First-principles data

crystal  space group  theory  result
Ba-Pt-Au-Zn compound Ba<sub>6</sub>PtAu<sub>2</sub>Zn  R3  r²SCAN  plasma energy ħω_p 1.71 eV; rms band velocity at the Fermi level 2.77 ×10⁵ m/s; ρλ 49.1 ×10⁻¹⁶ Ω m²; lowest free-carrier plasma energy 1.59 eV; maximum Drude plasma frequency 1.93 eV; product of bulk resistivity and mean free path (ρ<sub>0λ</sub>) along the optimal axis 40.4 ×10⁻¹⁶ Ω m²
tetragonal CoPt(101) grown on rock-salt PbPo(111)  -  r2SCAN+rVV10  minimum atom–atom distance between film and substrate 2.73 angstrom; interface dipole (ID) 1.65 eV
Ta3Ti3CN2  P3m1  r²SCAN  ΔE<sub>f</sub> -1.09 eV per atom
Sc4TiAl3  P4/mmm  r²SCAN  Sc 3d contribution to N(E<sub>F</sub>) in states per eV per Sc atom 0.60; Ti 3d contribution to N(E<sub>F</sub>) in states per eV per Ti atom 0.36; Al 3p contribution to N(E<sub>F</sub>) in states per eV per Al atom 0.16